- Hf$_{2}$Ti$_{2}$O$_{7}$ (space group C2/m): HSE06+BSE E$_{b}$^exc of the direct-exciton ground state 2.315 eV, excitation energy of the lowest-lying bright excitonic state 2.047 eV
- AuSb$_{2}$S$_{2}$, tellurium atom occupying an antimony lattice site (TeSb) (5-fold site) in a sheet, 1 out of 8: DFT (LDA) theoretical gap between the highest occupied and lowest unoccupied levels 0.000 eV
- Mg2In8Bi (space group P4/mmm): DFT (r2SCAN) stiffness matrix element C$_{11}$ 52.4 GPa, stiffness matrix element C$_{12}$ 32.1 GPa, stiffness matrix element C$_{13}$ 38.7 GPa, stiffness matrix element C$_{33}$ 63.8 GPa, stiffness matrix element C$_{44}$ 5.8 GPa, stiffness matrix element C$_{66}$ 7.5 GPa
- Ba2Mg4In3Al (space group P-4m2): DFT (r2SCAN) optical reflectivity R at 450 nm 52 %, optical reflectivity R at 550 nm 49 %, optical reflectivity R at 633 nm 51 %, optical reflectivity R at 650 nm 51 %